DFT results

AuCsO (I4/mmm), neutral point defect V_Au, Au-rich conditions | r2SCAN+rVV10 | energy of formation with atoms fixed at their unrelaxed positions: 1.58 eV | total magnetic moment change ΔM: 1 Bohr magnetons
Al₂GaP₃ (Cc), neutral point defect V_P, 4a position, fractional coordinates 0.37, 0.42, 0.13, phosphorus-rich environment | r2SCAN | energy of formation with atoms fixed at their unrelaxed positions: 4.59 eV | total magnetic moment change ΔM: 1 Bohr magnetons
Be₂MgSe₃ (Cc), neutral point defect V_Se, 4a position, fractional coordinates 0.35, 0.4, 0.1, selenium-rich environment | r2SCAN | energy of formation with atoms fixed at their unrelaxed positions: 5.01 eV | total magnetic moment change ΔM: 0.0 Bohr magnetons
SrFe2As2 (I4/mmm), neutral As vacancy, As-rich | r2SCAN | energy of formation with atoms fixed at their unrelaxed positions: 3.59 eV | total magnetic moment change ΔM: 0.0 Bohr magnetons
GeSe₈V₄ (I4̄m2), neutral point defect v_Ge, Ge-rich conditions | r2SCAN | energy of formation with atoms fixed at their unrelaxed positions: 1.19 eV | total magnetic moment change ΔM: -2.4 Bohr magnetons
AlCeIr (Pnma), neutral point defect V_Ir, Ir-rich conditions | r2SCAN | energy of formation with atoms fixed at their unrelaxed positions: 2.93 eV | total magnetic moment change ΔM: 0.9 Bohr magnetons
CH₇CuN₉ (C2/c), neutral point defect V_H, 8f position, fractional coordinates 0.19, 0.14, 0.37, hydrogen-rich environment | r2SCAN+rVV10 | energy of formation with atoms fixed at their unrelaxed positions: 2.64 eV | total magnetic moment change ΔM: 1 Bohr magnetons
PZT 25/75 (I4mm), neutral point defect V_Ti, 2a position, fractional coordinates 0, 0, 0.77, titanium-rich environment | r2SCAN | energy of formation with atoms fixed at their unrelaxed positions: 17.11 eV | total magnetic moment change ΔM: 2 Bohr magnetons
gallium antimonide, neutral point defect V_Ga, Ga-rich conditions | r2SCAN+rVV10 | energy of formation with atoms fixed at their unrelaxed positions: 2.67 eV
perovskite sodium magnesium hydride, neutral point defect V_H, Wyckoff 4c, x = -0.02, y = 0.25, z = 0.08, hydrogen-rich | r2SCAN | energy of formation with atoms fixed at their unrelaxed positions: 1.40 eV | total magnetic moment change ΔM: 1 Bohr magnetons